First-principles data

r2SCAN+rVV10 predicts that melt-quenched amorphous (HfO2)0.75(SiO2)0.25 (remark: a learned potential made the glass) has a vibrational entropy at 300 K of 2.25 k_B per atom and a zero-point energy of 76.7 meV/atom.
r2SCAN+rVV10 gives InS (C2/m) a vibrational entropy (50 K) of 10.8 J/(mol K), a vibrational entropy (100 K) of 26.6 J/(mol K), a vibrational entropy (200 K) of 52.4 J/(mol K), a vibrational entropy (298 K) of 70.2 J/(mol K), a vibrational entropy (600 K) of 103.8 J/(mol K) and a vibrational entropy (1000 K) of 129.0 J/(mol K). In the lab, InS (Pnnm) shows a standard entropy of 67 J/(mol K) (298.15 K).
PBEsol+DMFT at 600 K with a fixed double counting predicts that TaVNi (Amm2, orthorhombic) has a magnetic ions' share of the states at the poorer edge of the gap by DMFT, taken as 0 if there is no gap or a wide band sets it of 0.00 % and an electronic heat capacity coefficient by DMFT of 7.44 mJ/(mol K²).
r²SCAN gives YbIrGe3 (I4mm, tetragonal) an energy above hull of 24 meV/atom, a cohesive energy of 4.73 eV/atom, a states at Fermi level of 0.44 per eV per atom, an unenhanced Sommerfeld coefficient of 5.15 mJ/(mol K²), a density of 10.14 g/cm³ and a formation energy with spin-orbit coupling of -0.573 eV/atom.
r²SCAN gives CuSn:Al (1 Al_Sn per 10 Sn sites) a volume change on forming from the elements of -3.87 %, a heat of formation of -0.0467 eV/atom and an energy above competing phases of 0.031 eV/atom.
r²SCAN predicts that Mn4Co11Ge5 (R-3m) has an energy above hull of 3 meV/atom, a cohesive energy of 4.44 eV/atom, a states at Fermi level of 0.37 per eV per atom, an unenhanced Sommerfeld coefficient of 17.6 mJ/(mol K²) and a density of 8.87 g/cm³.
self-consistent phonons (a learned potential corrected by r2SCAN, on DFT's structure as the potential relaxed it when warm) predicts that HfNb4C4N (I4/mmm, tetragonal) (temperature: 300) has a vibrational entropy at 300 K by SCPH in a potential corrected to r2SCAN of 191 J/(mol K), a temperature from which it is stable by SCPH in a potential corrected to r2SCAN of 0.0 K and an anharmonicity σ, without zero-point motion, at 300 K by SCPH in a potential corrected to r2SCAN of 0.19.
PET-MAD, harmonic, on a structure that the potential relaxed and DFT didn't gives Pt4CuSb3 (P6_3/mmc, hexagonal) a ratio of the lowest phonon gap's upper edge to its lower (1 if there is no gap) by a learned potential of 1, a zero-point energy by a learned potential of 21.7 meV per atom and a vibrational entropy at 298 K by a learned potential of 336.0 J/(mol K).